Computed values

HSEsol run on MgSc2Hf (space group P4/mmm), neutral antisite hafnium on the magnesium sublattice (Hf_Mg), 48-atom cell finished: density of states within about 0.4 eV of the Fermi level = 0.791 states/eV per atom
WC run on ordered Cr2Al0.5Ga0.5 (space group P4/nmm) finished: density of states within about 0.4 eV of the Fermi level = 0.777 states/eV per atom
r2SCAN+SOC run on HfTa5W6 (space group C2/m), neutral nitrogen interstitial (N_i), 24-atom cell finished: density of states within about 0.4 eV of the Fermi level = 0.698 states/eV per atom
HSE06 run on Ag2B (space group Immm) finished: density of states within about 0.4 eV of the Fermi level = 0.359 states/eV per atom, highest zone-centre vibration of the computed cell = 286.5 cm⁻¹
HSE06 run on SnPtGe (space group F-43m), neutral vacancy on the tin sublattice (V_Sn), 24-atom cell finished: density of states within about 0.4 eV of the Fermi level = 0.293 states/eV per atom
r2SCAN+D3(BJ) run on SrMg6In6 (space group C2/m), neutral In interstitial, 26-atom cell finished: density of states within about 0.4 eV of the Fermi level = 0.326 states/eV per atom
r2SCAN+SOC run on TiSi4TaC6 (space group P3m1), +2.4% biaxial strain in the (10-10) plane (remark: doubtful: the average over energy may be far from the value at the Fermi level itself, and can even change the other way) finished: density of states within about 0.4 eV of the Fermi level = 0.175 states/eV per atom
PBEsol run on Sr4Ca4La8In15Sn (space group R3m) finished: density of states within about 0.4 eV of the Fermi level = 0.691 states/eV per atom
r2SCAN run on Sn4Ge7Si (space group P3m1), -2% biaxial strain in the (0001) plane finished: density of states within about 0.4 eV of the Fermi level = 0.156 states/eV per atom, mean in-plane stress, positive in tension = -2.754 GPa
LDA run on Cu9GaAl2 (space group P4/mmm), silicon-for-aluminum substitution (Si_Al), 1 in 8 finished: density of states within about 0.4 eV of the Fermi level = 0.275 states/eV per atom
PBEsol run on Sc2PBi (space group R3m), neutral antisite phosphorus on the bismuth sublattice (P_Bi), 28-atom cell finished: density of states within about 0.4 eV of the Fermi level = 0.630 states/eV per atom
PBEsol run on HfCr2AlC2 (space group P63/mmc) finished: density of states within about 0.4 eV of the Fermi level = 0.676 states/eV per atom, spin polarisation near the Fermi level = 26.05 %, shear modulus (Hill average) = 116.5 GPa, Young's modulus (Hill average) = 285.1 GPa, elastic constant C11 = 321.2 GPa, elastic constant C12 = 75.51 GPa
HSE06 run on ScMnGe (space group P31m) finished: density of states within about 0.4 eV of the Fermi level = 0.357 states/eV per atom, spin polarisation near the Fermi level = -57.75 %, largest spin moment on one atom = 4.116 μB
r2SCAN run on Pt2PdMn3 (space group P3m1), spins ferromagnetic finished: density of states within about 0.4 eV of the Fermi level = 0.710 states/eV per atom, spin polarisation near the Fermi level = -21.63 %, largest spin moment on one atom = 3.993 μB
r2SCAN+SOC run on Ag5Cu4 (space group R3), gold-for-silver substitution (Au_Ag) (site 1 of 3), 20% Au finished: density of states within about 0.4 eV of the Fermi level = 0.274 states/eV per atom
LDA run on Ta2Sn3Se10 (space group P-3m1) finished: density of states within about 0.4 eV of the Fermi level = 0.300 states/eV per atom